[DFT-HSE06] HfTiTa2Ge2 (I4mm): volume of the conventional unit cell = 211.8 Å³, number of atoms in the cell = 12